Within PET-OMAD-S (machine-learned potential), Nb4 Ru1 V1 in Cmmm is found to have a unit cell volume (12 atoms) of 192.1 Å³.
Within r2SCAN+rVV10, Ga4 Mn1 S8 Zn1 in P-4 is found to have a unit-cell volume of 293.6 Å³ and a number of atoms in the cell of 14.
Within GGA-PBE, FePb2TaO6 in Fm-3m is found to have a unit cell volume of 528.1 Å³, a number of formula units Z of 4 and a volume per atom of 13.20 Å³.
Within PET-OMat-S (machine-learned potential), F6 K2 Li1 Mn1 in Fm-3m is found to have a cell volume (Z = 4) of 538.8 Å³.
Within HSEsol, Ag2In in Cmcm is found to have a unit cell volume (Z = 4) of 220.2 Å³.
Be1 S3 Zn2 in Imm2 was studied in PET-OMAD-S+D3(BJ) (machine-learned potential), where its cell volume equals 202.7 Å³ and its number of atoms in the cell equals 12.
Ba1 O7 Si2 Zn2 in Cmcm was studied in r²SCAN, where its cell volume equals 673.0 Å³, its number of atoms in the cell equals 48 and its volume per atom equals 14.02 Å³.
Within r²SCAN, Gd4 Hf2 Ni1 O12 in P1 is found to have a unit cell volume (Z = 1) of 241.1 Å³ and a volume per atom of 12.69 Å³.
Al9 Na2 Pt3 in Cmcm was studied in r²SCAN, where its volume of the conventional unit cell equals 939.7 Å³ and its number of formula units Z equals 4.
Within GGA-PBE, B4 Co1 Sc1 in Pbam is found to have a unit-cell volume of 207.6 Å³ and a number of formula units Z of 4.
NaAlP2Se3S3 in P1 was studied in PET-MAD-S 1.6+D3(BJ) (machine-learned potential), where its conventional cell volume (Z = 1) equals 223.1 Å³.
Within LDA, Ga1 Ge1 Ir1 in F-43m is found to have a unit cell volume of 201.0 Å³ and a number of atoms in the cell of 12.
Within SevenNet-l3i5+D3(BJ) (machine-learned potential), Ge3 Mg4 N8 Si1 in P1 is found to have a unit cell volume of 184.1 Å³ and a number of formula units Z of 1.
Within r²SCAN, Na1 Si4 Y1 in I-4m2 is found to have a volume of the unit cell of 235.0 Å³, a number of atoms in the cell of 12 and a volume per atom of 19.58 Å³.
N1 Rh1 Ti2 in R-3m was studied in GGA-PBEsol, where its conventional cell volume (hexagonal axes, 12 atoms) equals 144.6 Å³.
Within MACE-MPA-0 (machine-learned potential), Ge2 Ti1 in I4/mmm is found to have a unit cell volume (Z = 2) of 99.01 Å³.
Within r²SCAN, pyrochlore Y2Zr2O7 is found to have a unit cell volume (88 atoms) of 1157 Å³ and a volume per atom of 13.14 Å³.
Rh6 Sb1 Zn5 in Immm was studied in r²SCAN, where its unit-cell volume equals 332.2 Å³, its number of formula units Z equals 2 and its volume per atom equals 13.84 Å³.
C2 Sc1 Ta1 in R-3m was studied in PET-OMAD-S (machine-learned potential), where its unit cell volume (hexagonal axes, 12 atoms) equals 137.3 Å³ and its volume per atom equals 11.44 Å³.
Within r²SCAN, Au3 Th1 in P63/mmc is found to have a volume of the conventional unit cell of 175.0 Å³ and a number of atoms in the cell of 8.
Al1 Ti3 Zn2 in P4/mmm was studied in PET-OMat-S (machine-learned potential), where its unit cell volume equals 94.55 Å³ and its number of formula units Z equals 1.
Within LDA, Cd2STe in P3m1 is found to have a unit cell volume of 115.1 Å³ and a number of formula units Z of 1.
Cd1 Cs2 Ge3 Se8 in P212121 was studied in BLYP (remark: it relaxed far from the starting structure), where its volume of the unit cell equals 2239 Å³ and its number of formula units Z equals 4.
Hf1 N2 Nb1 in P3m1 was studied in LDA, where its conventional cell volume (4 atoms) equals 53.72 Å³.